According to r2SCAN, ScInSe2 (R-3m) has a density of 5.17 g/cm³, an energy above competing phases of 40 meV/atom and a cohesive energy of 4.23 eV/atom.

According to r2SCAN, tetragonal Sr2BiGaO6 (I4/m) has a density of 7.02 g/cm³, an energy above competing phases of 22 meV/atom and a cohesive energy of 4.76 eV/atom.

At the PBEsol level, orthorhombic LaMnSi2 (Cmcm) shows a density of 5.78 g/cm³ and a states at Fermi level of 0.40 per eV per atom.

At the r2SCAN level, Gd3TlB4 (P-6m2) shows a density of 9.25 g/cm³, a cohesive energy of 5.33 eV/atom and a states at Fermi level of 0.31 per eV per atom.

According to PBE, scheelite-type LiBiF4 has a density of 5.96 g/cm³, an energy above competing phases of -21 meV/atom and a cohesive energy of 4.08 eV/atom.

At the optB86b-vdW level, InNbS2 (P-6m2) shows a density of 5.44 g/cm³, an energy above competing phases of -19 meV/atom and a states at Fermi level of 0.37 per eV per atom.

According to rev-vdW-DF2, SbAsTe3 (P-3m1) has a density of 6.22 g/cm³.

At the r2SCAN+rVV10 level, cubic RbNa2Bi (Fm-3m) shows a density of 4.50 g/cm³, an energy above competing phases of -5 meV/atom and a cohesive energy of 1.92 eV/atom.

As measured, CuAlSe2 (I-42d) has a density of 4.7 g/cm³ (chalcopyrite) and a = 5.617, c = 10.92 Å (chalcopyrite, 298 K). According to PBEsol, chalcopyrite copper aluminium diselenide has a density of 4.834 g/cm³, a mean distance to the nearest neighbour of 2.398 Å, a lattice constant a of 5.562 Å, a lattice constant c of 11.04 Å and a mean distance from Al to its 4 nearest neighbours of 2.410 Å.

At the r2SCAN level, LiTa4C5 (I4/m) shows a density of 12.03 g/cm³, a cohesive energy of 7.63 eV/atom and a states at Fermi level of 0.183 per eV per atom.

In the lab, Rb2O2 (Immm) shows a density of 3.65 g/cm³ (273 K). At the r2SCAN level, orthorhombic rubidium peroxide (Immm) shows a density of 3.81 g/cm³ and a cohesive energy of 2.92 eV/atom.

At the r2SCAN level, Lu2O2Te (I4/mmm) shows a density of 9.36 g/cm³ and a cohesive energy of 6.48 eV/atom.

At the r2SCAN level, Ca2CN (C2/m) shows a density of 2.49 g/cm³, an energy above competing phases of 39 meV/atom and a cohesive energy of 4.82 eV/atom.

As measured, LaS (Fm-3m) has a density of 5.61 g/cm³ (x-ray) and a cohesive energy of 281 kcal/mol (298 K). At the r2SCAN level, rock-salt lanthanum monosulfide shows a density of 5.56 g/cm³, a cohesive energy of 5.88 eV/atom and a states at Fermi level of 0.586 per eV per atom.

At the r2SCAN level, Zr5ZnSn3 (P63/mcm) shows a density of 7.60 g/cm³, an energy above competing phases of -49 meV/atom, a cohesive energy of 5.06 eV/atom and a states at Fermi level of 0.67 per eV per atom.

At the r2SCAN level, trigonal HfCu2P2 (P-3m1) shows a density of 8.03 g/cm³, an energy above competing phases of -64 meV/atom, a cohesive energy of 4.90 eV/atom and a states at Fermi level of 0.10 per eV per atom.

At the r2SCAN level, cubic ScRhTe (F-43m) shows a density of 7.41 g/cm³, an energy above competing phases of -111 meV/atom and a cohesive energy of 5.10 eV/atom.

According to r2SCAN, tetragonal magnesium thioaluminate (I-4) has a density of 2.21 g/cm³, an energy above competing phases of 6 meV/atom and a cohesive energy of 4.35 eV/atom.

According to r2SCAN, Sr2Cu2Ga (Immm) has a density of 5.11 g/cm³, an energy above competing phases of 44 meV/atom, a cohesive energy of 3.04 eV/atom and a states at Fermi level of 0.57 per eV per atom.

At the r2SCAN level, infinite-layer CaFeO2 (P4/mmm) shows a density of 4.33 g/cm³, an energy above competing phases of 79 meV/atom and a cohesive energy of 5.38 eV/atom.

According to r2SCAN, BaCdS2 (Pnma) has a density of 4.77 g/cm³, an energy above competing phases of 17 meV/atom and a cohesive energy of 3.87 eV/atom.

Experimentally, NaMnO2 (β, Pmmn) has a density of 4.2 g/cm³. At the r2SCAN level, tetragonal sodium manganese dioxide (I41/amd) shows a density of 4.32 g/cm³, an energy above competing phases of 38 meV/atom and a cohesive energy of 4.53 eV/atom.

In experiments on HCl(H2O)2 (solid, P21/c), the density is 1.46 g/cm³. According to r2SCAN+rVV10, monoclinic (H3O)Cl·H2O (Cm) has a density of 1.62 g/cm³ and a cohesive energy of 3.35 eV/atom.

At the PBE level, cubic Tm3AuO (Pm-3m) shows a density of 12.07 g/cm³, an energy above competing phases of 139 meV/atom and a states at Fermi level of 0.65 per eV per atom.